DFT results

## YB4 in P4/mbm
DFT-PBE results
unit cell volume (Z = 4): 202.8 Å³

## trigonal ZnHgMgS3 in P3m1, No. 156
DFT-r2SCAN results
volume of the conventional unit cell (6 atoms): 135.9 Å³

## Ta3Te in Pm-3n
PET-MAD-S 1.6 (machine-learned potential) results
unit cell volume: 145.3 Å³
number of formula units Z: 2

## orthorhombic In4AlP4Bi in Imm2, No. 44
DFT-PBEsol results
unit cell volume (Z = 2): 527.7 Å³

## monoclinic Pd3AgNb8 in C2/m, No. 12
r2SCAN+SOC results
conventional cell volume (Z = 2): 406.9 Å³
volume per atom: 16.96 Å³

## AlZr3C2 MAX phase in P63/mmc, No. 194
r2SCAN+SOC results
unit cell volume (12 atoms): 192.0 Å³

## orthorhombic RhMgSi3 in Imm2, No. 44
DFT-r2SCAN results
volume of the unit cell (Z = 2): 157.0 Å³
volume per atom: 15.70 Å³

## rhombohedral Ni9ThY2 in R-3m, No. 166
DFT-r2SCAN results
volume of the unit cell (hexagonal axes): 515.9 Å³
number of atoms in the cell: 36
volume per atom: 14.33 Å³

## ScAu2Al in P63/mmc
revTPSS results
unit cell volume: 144.5 Å³
number of atoms in the cell: 8

## cubic SnNiGe in F-43m, No. 216
optPBE-vdW results
unit cell volume: 224.7 Å³
number of formula units Z: 4

## trigonal Ir2Rh4Pt3Ni3O18 in P3, No. 143
r2SCAN+U results
unit cell volume (Z = 1): 318.6 Å³

## tetragonal PZO in I4/m, No. 87
MACE-MPA-0 (machine-learned potential) results
unit cell volume: 727.6 Å³
number of formula units Z: 8